DFT results

According to PBEsol, lithium niobate-type magnesium titanium trioxide (+2% equibiaxial strain in (101̄0), other strain components zero) has a lowest q = 0 optical phonon frequency ν_opt (minus sign if imaginary) of 226.9 1/cm, a one-third of the trace of the high-frequency dielectric tensor of 5.045 and a static refractive index n(0) averaged over directions of 2.246. In experiments on unstrained MgTiO3 (geikielite (hexagonal), R-3), the refractive index is 2.19 (mean index).